According to DD-RSH-CAM, an aluminum-on-beryllium antisite defect (AlBe) in hexagonal La3BeAlS7 (space group P6_3, no. 173) has a donor level (+/0) above Ev of 3.28 eV and a donor level (+/0) below Ec of 0.05 eV. According to r²SCAN+rVV10, rhombohedral La8As3Te4S (space group R-3m, no. 166) has a centre of gravity of the occupied As 4p states with respect to the Fermi energy of -2.67 eV, a 5s-projected electron count per Te site in the occupied bands of 1.6, a centre of gravity of the occupied Te 5s states with respect to the Fermi energy of -11.93 eV, a 5p-projected electron count per Te site in the occupied bands of 4.4, a centre of gravity of the occupied Te 5p states with respect to the Fermi energy of -3.63 eV and a 3p-projected electron count per S site in the occupied bands of 4.5. According to DFT (r2SCAN), orthorhombic InSb(P2O7)2 (space group Pna2_1, no. 33) has a bulk elastic modulus of 64 GPa. At the hybrid DFT (HSE06) level, triclinic Co3RhAs4P4 (space group P1, no. 1) shows a volume per atom of 14.3 A^3/atom.